Task: estimate the PBE result for C in Fd-3m.
Answer: unit cell volume (8 atoms) 45.52 Å³

Task: estimate the r²SCAN+rVV10 result for Sc2Ge2Te5 in No. 6.
Answer: unit-cell volume (18 atoms) 517.1 Å³ and volume per atom 28.73 Å³

Task: estimate the r²SCAN+rVV10 result for NbAgCu4 in F-43m.
Answer: conventional cell volume 315.3 Å³ and number of atoms in the cell 24

Task: estimate the r2SCAN result for TiAsSeS in No. 164.
Answer: cell volume V (8 atoms) 183.4 Å³

Q: What does r²SCAN+rVV10 give for Mg3SiPN5 in No. 186?
A: The volume of the conventional unit cell is 263.2 Å³ and the number of formula units Z is 2.

Task: estimate the PBEsol result for In2B4As3Sb3 in No. 156.
Answer: cell volume V (12 atoms) 241.8 Å³

Q: What does r²SCAN+U+rVV10 give for WMo7Br16Cl8 in Cm?
A: The unit cell volume (64 atoms) is 1828 Å³ and the volume per atom is 28.56 Å³.

Q: What does PBE give for Ag in No. 225?
A: The unit cell volume is 71.31 Å³ and the number of atoms in the cell is 4.

Q: What does PET-MAD-S 1.6 (machine-learned potential) give for ScPdAg in No. 42?
A: The unit cell volume (Z = 4) is 211.7 Å³.

Q: What does PBEsol give for CsCl-type ScPt?
A: The cell volume is 34.64 Å³ and the number of formula units Z is 1.

Task: estimate the PW91 result for ScNb2 in No. 194.
Answer: volume of the conventional unit cell (Z = 2) 116.4 Å³

Q: What does r2SCAN give for Na4TiO4 in Cmcm?
A: The cell volume (36 atoms) is 501.5 Å³ and the volume per atom is 13.93 Å³.

Task: estimate the r2SCAN result for NiAl2O in No. 115.
Answer: unit cell volume 196.2 Å³, number of formula units Z 4 and volume per atom 12.26 Å³

Q: What does PBE give for wurtzite CdS?
A: The cell volume V (4 atoms) is 104.4 Å³.

Q: What does PBE+D3(BJ) give for ZrSSe in P3m1?
A: The cell volume V (Z = 2) is 139.8 Å³.

Q: What does r2SCAN give for LiZr2Os3Si3 in No. 38?
A: The unit cell volume (18 atoms) is 271.6 Å³.